Computed values

Al5Ca2Ga2 [P4/mmm] was studied in r2SCAN, where its absorption of a small sphere in water (400 to 700 nm) equals 9.1 μm²/μm³ and its absorption of a small sphere in water (700 to 1350 nm) equals 4.3 μm²/μm³.
GeN2SiV4 [P-6m2] was studied in r2SCAN, where its absorption of a small sphere in water (400 to 700 nm) equals 18 μm²/μm³ and its absorption of a small sphere in water (700 to 1350 nm) equals 3.8 μm²/μm³.
Sc4MgPtCu2 [R-3m] was studied in r2SCAN, where its absorption of a small sphere in water (400 to 700 nm) equals 24 μm²/μm³ and its absorption of a small sphere in water (700 to 1350 nm) equals 7.2 μm²/μm³.
Within r²SCAN+rVV10, PdSr2 [C2/m] is found to have an absorption of a small sphere in water (400 to 700 nm) of 39 μm²/μm³ and an absorption of a small sphere in water (700 to 1350 nm) of 7.9 μm²/μm³.
La8Au2In [C2/m] was studied in r2SCAN, where its absorption of a small sphere in water (400 to 700 nm) equals 19 μm²/μm³ and its absorption of a small sphere in water (700 to 1350 nm) equals 3.9 μm²/μm³.
Within r²SCAN+rVV10, Eu3HgO [Pm-3m] is found to have an absorption of a small sphere in water (400 to 700 nm) of 31 μm²/μm³ and an absorption of a small sphere in water (700 to 1350 nm) of 11 μm²/μm³.
Pd2SnZr [P6_3/mmc] was studied in r2SCAN, where its absorption of a small sphere in water (400 to 700 nm) equals 10 μm²/μm³ and its absorption of a small sphere in water (700 to 1350 nm) equals 7.4 μm²/μm³.
CaCu2Al9 [I41/amd] was studied in r2SCAN, where its absorption of a small sphere in water (400 to 700 nm) equals 8.1 μm²/μm³ and its absorption of a small sphere in water (700 to 1350 nm) equals 1.8 μm²/μm³.
Ga12La4Pt [Im-3m] was studied in r2SCAN, where its absorption of a small sphere in water (400 to 700 nm) equals 13 μm²/μm³ and its absorption of a small sphere in water (700 to 1350 nm) equals 3.6 μm²/μm³.
Ni5ZnTe [P4/mmm] was studied in r2SCAN, where its absorption of a small sphere in water (400 to 700 nm) equals 20 μm²/μm³ and its absorption of a small sphere in water (700 to 1350 nm) equals 3.2 μm²/μm³.
Within r2SCAN, EuSi (europium monosilicide) [Cmcm] is found to have an absorption of a small sphere in water (400 to 700 nm) of 12 μm²/μm³ and an absorption of a small sphere in water (700 to 1350 nm) of 7.5 μm²/μm³.
CuNi [P4/nmm] was studied in r2SCAN, where its absorption of a small sphere in water (400 to 700 nm) equals 18 μm²/μm³ and its absorption of a small sphere in water (700 to 1350 nm) equals 3.7 μm²/μm³.
Within r2SCAN, AgAu4Mg2Zn [P4/mmm] is found to have an absorption of a small sphere in water (400 to 700 nm) of 13 μm²/μm³ and an absorption of a small sphere in water (700 to 1350 nm) of 1.9 μm²/μm³.
ScHfRu [Amm2] was studied in r2SCAN, where its absorption of a small sphere in water (400 to 700 nm) equals 13 μm²/μm³ and its absorption of a small sphere in water (700 to 1350 nm) equals 4.8 μm²/μm³.
Ag6AlF8 [P-3m1] was studied in r2SCAN, where its absorption of a small sphere in water (400 to 700 nm) equals 5.3 μm²/μm³ and its absorption of a small sphere in water (700 to 1350 nm) equals 20 μm²/μm³.
Within r2SCAN, AlCGaSc2 [P4/mmm] is found to have an absorption of a small sphere in water (400 to 700 nm) of 14 μm²/μm³ and an absorption of a small sphere in water (700 to 1350 nm) of 4.7 μm²/μm³.
Within r2SCAN, MnRhRuZr [F-43m] is found to have an absorption of a small sphere in water (400 to 700 nm) of 11 μm²/μm³ and an absorption of a small sphere in water (700 to 1350 nm) of 4.1 μm²/μm³.
Within r2SCAN, HfZn2Zr [Fm-3m] is found to have an absorption of a small sphere in water (400 to 700 nm) of 13 μm²/μm³ and an absorption of a small sphere in water (700 to 1350 nm) of 4.3 μm²/μm³.
InPdSn2 [P2_1/m] was studied in r2SCAN, where its absorption of a small sphere in water (400 to 700 nm) equals 10 μm²/μm³ and its absorption of a small sphere in water (700 to 1350 nm) equals 3.1 μm²/μm³.
Within r2SCAN, Ir6Rh5V [Immm] is found to have an absorption of a small sphere in water (400 to 700 nm) of 6.6 μm²/μm³ and an absorption of a small sphere in water (700 to 1350 nm) of 1.8 μm²/μm³.
Bi3Mg [Imm2] was studied in r²SCAN+rVV10, where its absorption of a small sphere in water (400 to 700 nm) equals 12 μm²/μm³ and its absorption of a small sphere in water (700 to 1350 nm) equals 3.0 μm²/μm³.
Ni7Y2Zn3 [P2/m] was studied in r2SCAN, where its absorption of a small sphere in water (400 to 700 nm) equals 19 μm²/μm³ and its absorption of a small sphere in water (700 to 1350 nm) equals 4.7 μm²/μm³.
AuRh4Sn3Sr2 [P-4m2] was studied in r2SCAN, where its absorption of a small sphere in water (400 to 700 nm) equals 22 μm²/μm³ and its absorption of a small sphere in water (700 to 1350 nm) equals 5.9 μm²/μm³.
Within r2SCAN, Ba4Ga3Ir [Pmm2] is found to have an absorption of a small sphere in water (400 to 700 nm) of 21 μm²/μm³ and an absorption of a small sphere in water (700 to 1350 nm) of 7.1 μm²/μm³.
Within r²SCAN+rVV10, Sc2PBr2 [P-3m1] is found to have an absorption of a small sphere in water (400 to 700 nm) of 13 μm²/μm³ and an absorption of a small sphere in water (700 to 1350 nm) of 17 μm²/μm³.
CaCuSr [C2/m] was studied in r2SCAN, where its absorption of a small sphere in water (400 to 700 nm) equals 56 μm²/μm³ and its absorption of a small sphere in water (700 to 1350 nm) equals 5.5 μm²/μm³.
GaMg2Zn16 [R3m] was studied in r2SCAN, where its absorption of a small sphere in water (400 to 700 nm) equals 5.9 μm²/μm³ and its absorption of a small sphere in water (700 to 1350 nm) equals 2.1 μm²/μm³.
Ag2Sn [I4/mmm] was studied in r2SCAN, where its absorption of a small sphere in water (400 to 700 nm) equals 13 μm²/μm³ and its absorption of a small sphere in water (700 to 1350 nm) equals 4.3 μm²/μm³.
Within r2SCAN, MgZrRhIr [F-43m] is found to have an absorption of a small sphere in water (400 to 700 nm) of 18 μm²/μm³ and an absorption of a small sphere in water (700 to 1350 nm) of 4.6 μm²/μm³.
Nb12RhAu3 [Pmmm] was studied in r2SCAN, where its absorption of a small sphere in water (400 to 700 nm) equals 10 μm²/μm³ and its absorption of a small sphere in water (700 to 1350 nm) equals 3.0 μm²/μm³.
Within r2SCAN, BaCuIr2 [R3m] is found to have an absorption of a small sphere in water (400 to 700 nm) of 13 μm²/μm³ and an absorption of a small sphere in water (700 to 1350 nm) of 5.7 μm²/μm³.
Within r2SCAN, Cu2Hf2Sn [Cmmm] is found to have an absorption of a small sphere in water (400 to 700 nm) of 14 μm²/μm³ and an absorption of a small sphere in water (700 to 1350 nm) of 5.6 μm²/μm³.